| Compound | Space group | Theory | Remark | K/G | P-wave velocity VP [km s⁻¹] | Shear-wave speed cs [km s⁻¹] | Debye velocity [km s⁻¹] | Debye temperature [K] | Minimal lattice thermal conductivity (k_min) [W/m·K] |
|---|---|---|---|---|---|---|---|---|---|
| Ti10Si7 | P-31m | r2SCAN meta-GGA | metallic, and in good metals electrons carry most of the heat | 1.51 | 7.99 | 4.74 | 5.25 | 632 | 1.6 |
| Sc4Pd3Sn | R-3m | r2SCAN meta-GGA | metallic, and in good metals electrons carry most of the heat | 3.45 | 4.71 | 2.15 | 2.43 | 271 | 0.70 |
| EuCuO₂ | R3̄m, No. 166 | r2SCAN meta-GGA | - | 3.88 | 4.77 | 2.09 | 2.36 | 277 | 0.77 |
| Sn₅F₁₂ | P2₁/c, No. 14 | r2SCAN meta-GGA | - | 1.12 | 2.33 | 1.49 | 1.63 | 190 | 0.45 |
| Mg₂InNbO₆ | R3, No. 146 | r2SCAN meta-GGA | - | 2.00 | 7.24 | 3.97 | 4.42 | 588 | 1.7 |
| Ba₃CrHf₂O₉ | C2/m, No. 12 | r2SCAN+U | - | 1.55 | 6.37 | 3.75 | 4.16 | 518 | 1.4 |
| C₁₃H₉ClO₂ | P1̄, No. 2 | r2SCAN+rVV10 | - | 2.77 | 3.40 | 1.68 | 1.88 | 259 | 0.80 |
| Ba₃Au₂Zn₂Sb₄ | P3̄m1, No. 164 | r2SCAN+rVV10 | metallic, and in good metals electrons carry most of the heat | 2.00 | 3.42 | 1.88 | 2.09 | 200 | 0.41 |
| LaAlTe2 | Pm | r2SCAN+rVV10 | - | 1.53 | 4.07 | 2.41 | 2.66 | 257 | 0.52 |
| Hf₃Zn₂Al₄ | C2/m, No. 12 | r2SCAN meta-GGA | metallic, and in good metals electrons carry most of the heat | 1.36 | 5.39 | 3.28 | 3.62 | 419 | 1.0 |
| Ni₅AuZn₆ | Cmmm, No. 65 | r2SCAN meta-GGA | metallic, and in good metals electrons carry most of the heat | 2.52 | 5.00 | 2.55 | 2.86 | 369 | 1.1 |
| La₂IrSi₃ | Fmmm, No. 69 | r2SCAN meta-GGA | metallic, and in good metals electrons carry most of the heat | 1.71 | 5.10 | 2.93 | 3.25 | 346 | 0.78 |
| HfNi₄Zn | F4̄3m, No. 216 | r2SCAN meta-GGA | metallic, and in good metals electrons carry most of the heat | 2.39 | 5.34 | 2.77 | 3.10 | 398 | 1.1 |
| TaCo₄Rh | F4̄3m, No. 216 | r2SCAN meta-GGA | metallic, and in good metals electrons carry most of the heat | 3.01 | 5.35 | 2.57 | 2.88 | 372 | 1.1 |
| PaAs2 | P4/nmm | r2SCAN meta-GGA | metallic, and in good metals electrons carry most of the heat | 1.83 | 4.55 | 2.55 | 2.84 | 303 | 0.69 |
| ZrNbSi | P4/nmm, No. 129 | r2SCAN meta-GGA | metallic, and in good metals electrons carry most of the heat | 2.90 | 5.97 | 2.91 | 3.26 | 370 | 0.95 |